Simulation summary

Calculations on La₆YMg₅ [Cmmm] with r²SCAN yield an energy above hull of 35 meV/atom, a cohesive energy of 3.09 eV/atom, a states at Fermi level of 1.04 per eV per atom, an unenhanced Sommerfeld coefficient of 29.4 mJ/(mol K²) and a density of 4.49 g/cm³.